Simulation summary

Within PET-MAD-S 1.6+D3(BJ) (machine-learned potential), Bi2Te3 in R-3m is found to have a cell volume V (hexagonal axes, 15 atoms) of 525.1 Å³ and a volume per atom of 35.01 Å³.
Within CHGNet 0.3.0 (machine-learned potential), Hg-1223 (HgBa2Ca2Cu3O8) is found to have a conventional cell volume (Z = 1) of 243.5 Å³ and a volume per atom of 15.22 Å³.